Task: estimate the r2SCAN+rVV10 result for Sr2Ag2USe5 (C2/m).
Answer: volume of the conventional unit cell (20 atoms) 524.6 Å³

Task: estimate the r2SCAN+rVV10 result for La4GeS2 (Cmcm).
Answer: volume of the conventional unit cell (28 atoms) 800.8 Å³

Q: What does DFT (r2SCAN) give for Ca7Ag24ZnF48 (Cmm2)?
A: The volume of the conventional unit cell is 2467 Å³, the number of atoms in the cell is 160 and the volume per atom is 15.42 Å³.

Task: estimate the r2SCAN+rVV10 result for TeSe2 (C2).
Answer: volume of the conventional unit cell (6 atoms) 172.9 Å³ and volume per atom 28.82 Å³

Task: estimate the EAM (force field) result for W3CuAl2 (P2/m).
Answer: volume of the conventional unit cell 98.80 Å³ and number of atoms in the cell 6

Q: What does WC give for HfZr2TiS8 (P-42m)?
A: The volume of the conventional unit cell is 234.0 Å³ and the number of formula units Z is 1.

Task: estimate the SevenNet-l3i5 (machine-learned potential) result for Fe6CoNi3 (P4mm).
Answer: volume of the conventional unit cell 114.1 Å³, number of formula units Z 1 and volume per atom 11.41 Å³

Q: What does PET-OMat-S (machine-learned potential) give for cubic cadmium sulfide (F-43m)?
A: The volume of the conventional unit cell is 209.2 Å³, the number of formula units Z is 4 and the volume per atom is 26.15 Å³.

Q: What does PET-MAD-S 1.6 (machine-learned potential) give for La6PS5 (C2/m)?
A: The volume of the conventional unit cell (24 atoms) is 620.4 Å³.

Task: estimate the DFT (r2SCAN) result for LiCaSb (P4/nmm).
Answer: volume of the conventional unit cell 150.9 Å³ and number of atoms in the cell 6

Task: estimate the hybrid DFT (HSE06) result for MgCd6S7 (R3m).
Answer: volume of the conventional unit cell (hexagonal axes) 1055 Å³ and number of formula units Z 3

Q: What does MACE-MPA-0+D3(BJ) (machine-learned potential) give for HgV2O6 (Amm2)?
A: The volume of the conventional unit cell is 334.1 Å³, the number of atoms in the cell is 18 and the volume per atom is 18.56 Å³.

Q: What does r2SCAN+rVV10 give for Cd9Te8Cl2 (C2)?
A: The volume of the conventional unit cell (Z = 2) is 1299 Å³.

Q: What does optB88-vdW give for PtInF6 (C2/m)?
A: The volume of the conventional unit cell (Z = 2) is 228.8 Å³ and the volume per atom is 14.30 Å³.

Q: What does r2SCAN+rVV10 give for InVTe3 (P2_1/m)?
A: The volume of the conventional unit cell (10 atoms) is 300.4 Å³.

Task: estimate the SevenNet-l3i5 (machine-learned potential) result for BaSr3Au4Sn2 (C2).
Answer: volume of the conventional unit cell 589.0 Å³ and number of formula units Z 2

Task: estimate the r2SCAN+rVV10 result for C24H16Cu2FeI4N8 (P-1).
Answer: volume of the conventional unit cell (Z = 1) 676.5 Å³ and volume per atom 12.30 Å³

Task: estimate the DFT-PBE result for HfTi3S8 (I-42m).
Answer: volume of the conventional unit cell 461.7 Å³ and number of formula units Z 2

Q: What does DFT (r2SCAN) give for NbGa26As27 (F-43m)?
A: The volume of the conventional unit cell is 4949 Å³ and the number of atoms in the cell is 216.

Task: estimate the MACE-MPA-0 (machine-learned potential) result for Sr4BaZn (P4/mmm).
Answer: volume of the conventional unit cell 280.4 Å³, number of formula units Z 1 and volume per atom 46.74 Å³

Q: What does DFT (r2SCAN) give for AuSn (Fm-3m)?
A: The volume of the conventional unit cell is 184.3 Å³ and the number of formula units Z is 4.

Task: estimate the DFT-PBEsol result for NbW (Cmmm).
Answer: volume of the conventional unit cell 65.57 Å³ and number of atoms in the cell 4

Task: estimate the DFT-PBE result for ErBi2O4Cl (P4/mmm).
Answer: volume of the conventional unit cell (Z = 1) 136.5 Å³ and volume per atom 17.06 Å³

Task: estimate the DFT (r2SCAN) result for Ce(TeO3)2 (P21/c).
Answer: volume of the conventional unit cell 556.9 Å³ and number of atoms in the cell 36